DFT results

| crystal | symmetry | theory | remark | result |
|---|---|---|---|---|
| NiGeS3 | C2/m | r2SCAN + SOC | The undoped crystal's own electrons and holes change the coefficient by 10 μV/K or more up to 10¹⁹ per cm³ at 900 K, and the second set's often at heavier doping and lower temperature too. Those values, of which some even have their sign reversed, hang on the gap, and on giving electrons and holes the same relaxation time. r2SCAN usually makes a gap too narrow | Seebeck coefficient S (undoped, DOS scattering, 600 K) -784 μV/K; Seebeck coefficient S (undoped, DOS scattering, 900 K) -529 μV/K |
| MnZn$_{5}$ | Cmmm | r2SCAN | - | electric field gradient V$_{zz}$ at Mn 1.52 ×10²¹ V/m²; asymmetry parameter of the electric field gradient at Mn 0.17; magnitude of e²qQ/h at the Mn site 12.1 MHz; highest-frequency Mn NQR line 3.62 MHz |
| Sc$_{3}$LiIn$_{3}$Si$_{2}$ | P-62m | PBEsol | - | C$_{33}$ 76.57 GPa; C$_{44}$ 62.88 GPa; VRH Poisson's ratio 0.341; aggregate compressional wave velocity V$_{P}$ 4.626 km s⁻¹; shear sound speed (polycrystalline) 2.273 km s⁻¹; Debye temperature from elastic constants 285.8 K |
| cubic antiperovskite La$_{3}$AlN | - | r2SCAN+rVV10 | - | magnetic moment per atom 0.00 Bohr magnetons per atom |